Computed values

Crystal, Space group, Theory, Result
AuNpO5, "C2/m, no. 12", r2SCAN meta-GGA, conventional cell volume (Z = 2) 220.6 Å³
BiSb, Fm-3m, PBE+D3, volume of the conventional unit cell (8 atoms) 255.4 Å³